Computed values

r2SCAN+U shifted to the HSE06 gap predicts that RbFeP3O9 (P1) has an onset of direct absorption at 1 per μm of 5.86 eV, a computed onset above band gap of 1.89 eV, an onset of direct absorption at 10 per μm of 7.10 eV, a direct absorption at 589 nm of 0.00 per μm and an efficiency of an ideal solar cell 0.5 μm thick by direct absorption of 0.0 %. r2SCAN shifted to the HSE06 gap gives YBS3 (P21/c) an onset of direct absorption at 1 per μm of 3.01 eV, a computed onset above band gap of 0.15 eV, an onset of direct absorption at 10 per μm of 3.62 eV, a direct absorption at 589 nm of 0.00 per μm and an efficiency of an ideal solar cell 0.5 μm thick by direct absorption of 4.1 %. r2SCAN+U+rVV10 shifted to the HSE06 gap predicts that Ca₂PbCoCl₈ (P2/m, No. 10) has an onset of direct absorption at 1 per μm of 3.98 eV, a computed onset above band gap of 0.11 eV, an onset of direct absorption at 10 per μm of 5.70 eV, a direct absorption at 589 nm of 0.00 per μm and an efficiency of an ideal solar cell 0.5 μm thick by direct absorption of 0.1 %. r2SCAN+U shifted to the HSE06 gap gives RbW₂MoO₈ (P3̄m1, No. 164) an onset of direct absorption at 1 per μm of 2.98 eV, a computed onset above band gap of 0.24 eV, an onset of direct absorption at 10 per μm of 3.25 eV, a direct absorption at 589 nm of 0.00 per μm and an efficiency of an ideal solar cell 0.5 μm thick by direct absorption of 4.2 %. r2SCAN+rVV10 shifted to the HSE06 gap predicts that RbK₂Mg₂Cl₇ (I4/mmm, No. 139) has an onset of direct absorption at 1 per μm of 6.54 eV, a computed onset above band gap of 0.36 eV, an onset of direct absorption at 10 per μm of 7.19 eV, a direct absorption at 589 nm of 0.00 per μm and an efficiency of an ideal solar cell 0.5 μm thick by direct absorption of 0.0 %. r2SCAN shifted to the HSE06 gap predicts that CsTm(SeO₃)Cl₂ (P2₁/c, No. 14) (remark: 4f levels left out) has an onset of direct absorption at 1 per μm of 6.03 eV, a computed onset above band gap of 0.05 eV, an onset of direct absorption at 10 per μm of 6.42 eV, a direct absorption at 589 nm of 0.00 per μm and an efficiency of an ideal solar cell 0.5 μm thick by direct absorption of 0.0 %. r2SCAN+U shifted to the HSE06 gap predicts that BaCrF₆ (C2/m, No. 12) has an onset of direct absorption at 1 per μm of 3.25 eV, a computed onset above band gap of 0.17 eV, an onset of direct absorption at 10 per μm of 4.93 eV, a direct absorption at 589 nm of 0.00 per μm and an efficiency of an ideal solar cell 0.5 μm thick by direct absorption of 1.6 %. r2SCAN shifted to the HSE06 gap gives barium yttrium oxide (Cmcm, No. 63) an onset of direct absorption at 1 per μm of 4.99 eV, a computed onset above band gap of 0.58 eV, an onset of direct absorption at 10 per μm of 6.02 eV, a direct absorption at 589 nm of 0.00 per μm and an efficiency of an ideal solar cell 0.5 μm thick by direct absorption of 0.0 %. r2SCAN+rVV10 shifted to the HSE06 gap gives BiGaAlSe₄ (P4/nnc, No. 126) an onset of direct absorption at 1 per μm of 3.01 eV, a computed onset above band gap of 0.11 eV, an onset of direct absorption at 10 per μm of 3.11 eV, a direct absorption at 589 nm of 0.00 per μm and an efficiency of an ideal solar cell 0.5 μm thick by direct absorption of 4.6 %. r2SCAN+rVV10 shifted to the HSE06 gap gives NH4In(HPO3)2 (P63mc) an onset of direct absorption at 1 per μm of 7.18 eV, a computed onset above band gap of 1.05 eV, an onset of direct absorption at 10 per μm of 7.41 eV, a direct absorption at 589 nm of 0.00 per μm and an efficiency of an ideal solar cell 0.5 μm thick by direct absorption of 0.0 %. r2SCAN+rVV10 shifted to the HSE06 gap gives C6H9N5O4 (P-1) an onset of direct absorption at 1 per μm of 5.37 eV, a computed onset above band gap of 0.47 eV, an onset of direct absorption at 10 per μm of 5.86 eV, a direct absorption at 589 nm of 0.00 per μm and an efficiency of an ideal solar cell 0.5 μm thick by direct absorption of 0.0 %. r2SCAN shifted to the HSE06 gap predicts that Al₂Ge₂O₇ (C2/m, No. 12) has an onset of direct absorption at 1 per μm of 6.00 eV, a computed onset above band gap of 0.30 eV, an onset of direct absorption at 10 per μm of 6.96 eV, a direct absorption at 589 nm of 0.00 per μm and an efficiency of an ideal solar cell 0.5 μm thick by direct absorption of 0.0 %. r2SCAN+U shifted to the HSE06 gap gives La₂CuMnO₆ (C2/m, No. 12) an onset of direct absorption at 1 per μm of 3.07 eV, a computed onset above band gap of 0.45 eV, an onset of direct absorption at 10 per μm of 4.30 eV, a direct absorption at 589 nm of 0.00 per μm and an efficiency of an ideal solar cell 0.5 μm thick by direct absorption of 3.2 %. r2SCAN+U shifted to the HSE06 gap predicts that tetragonal lithium manganese(III) oxide (I4₁/amd, No. 141) has an onset of direct absorption at 1 per μm of 3.57 eV, a computed onset above band gap of 0.15 eV, a direct absorption at 589 nm of 0.00 per μm and an efficiency of an ideal solar cell 0.5 μm thick by direct absorption of 1.0 %. r2SCAN+U shifted to the HSE06 gap gives SrFe₂(PO₄)₂·2H₂O (C2/m, No. 12) an onset of direct absorption at 1 per μm of 5.40 eV, a computed onset above band gap of 1.26 eV, an onset of direct absorption at 10 per μm of 6.29 eV, a direct absorption at 589 nm of 0.00 per μm and an efficiency of an ideal solar cell 0.5 μm thick by direct absorption of 0.0 %. r2SCAN+rVV10 shifted to the HSE06 gap predicts that C₁₂H₈CuN₄O₂ (P2₁, No. 4) has an onset of direct absorption at 1 per μm of 3.46 eV, a computed onset above band gap of 0.33 eV, an onset of direct absorption at 10 per μm of 3.99 eV, a direct absorption at 589 nm of 0.00 per μm and an efficiency of an ideal solar cell 0.5 μm thick by direct absorption of 1.2 %. r2SCAN shifted to the HSE06 gap predicts that Ag₂MgScF₇ (Imm2, No. 44) has an onset of direct absorption at 1 per μm of 5.13 eV, a computed onset above band gap of 1.03 eV, an onset of direct absorption at 10 per μm of 6.60 eV, a direct absorption at 589 nm of 0.00 per μm and an efficiency of an ideal solar cell 0.5 μm thick by direct absorption of 0.0 %. r2SCAN shifted to the HSE06 gap gives Na₂AgCuF₈ (P1̄, No. 2) an onset of direct absorption at 1 per μm of 3.68 eV, a computed onset above band gap of 0.18 eV, an onset of direct absorption at 10 per μm of 5.04 eV, a direct absorption at 589 nm of 0.00 per μm and an efficiency of an ideal solar cell 0.5 μm thick by direct absorption of 0.6 %. r2SCAN+rVV10 shifted to the HSE06 gap predicts that Na2InSbCl6 (R3) has an onset of direct absorption at 1 per μm of 3.55 eV, a computed onset above band gap of 0.08 eV, an onset of direct absorption at 10 per μm of 3.66 eV, a direct absorption at 589 nm of 0.00 per μm and an efficiency of an ideal solar cell 0.5 μm thick by direct absorption of 1.0 %. r2SCAN shifted to the HSE06 gap gives Sn₂OF₂ (P4₂/nmc, No. 137) an onset of direct absorption at 1 per μm of 3.61 eV, a computed onset above band gap of 0.53 eV, an onset of direct absorption at 10 per μm of 3.79 eV, a direct absorption at 589 nm of 0.00 per μm and an efficiency of an ideal solar cell 0.5 μm thick by direct absorption of 1.1 %. r2SCAN shifted to the HSE06 gap predicts that BaSr₂Hf₂O₇ (I4/mmm, No. 139) has an onset of direct absorption at 1 per μm of 5.87 eV, a computed onset above band gap of 0.71 eV, an onset of direct absorption at 10 per μm of 6.15 eV, a direct absorption at 589 nm of 0.00 per μm and an efficiency of an ideal solar cell 0.5 μm thick by direct absorption of 0.0 %. r2SCAN+rVV10 shifted to the HSE06 gap predicts that Sr₂SiSe₂S₂ (P2₁/m, No. 11) has an onset of direct absorption at 1 per μm of 3.93 eV, a computed onset above band gap of 0.70 eV, an onset of direct absorption at 10 per μm of 4.30 eV, a direct absorption at 589 nm of 0.00 per μm and an efficiency of an ideal solar cell 0.5 μm thick by direct absorption of 0.4 %. r2SCAN+rVV10 shifted to the HSE06 gap predicts that indium sulfide iodide (P2₁/c, No. 14) has an onset of direct absorption at 1 per μm of 2.94 eV, a computed onset above band gap of 0.03 eV, an onset of direct absorption at 10 per μm of 3.45 eV, a direct absorption at 589 nm of 0.00 per μm and an efficiency of an ideal solar cell 0.5 μm thick by direct absorption of 5.3 %. r2SCAN+rVV10 shifted to the HSE06 gap predicts that C₈H₃Cl₂FN₂ (P2₁/c, No. 14) has an onset of direct absorption at 1 per μm of 3.68 eV, a computed onset above band gap of 0.00 eV, an onset of direct absorption at 10 per μm of 3.70 eV, a direct absorption at 589 nm of 0.00 per μm and an efficiency of an ideal solar cell 0.5 μm thick by direct absorption of 0.6 %.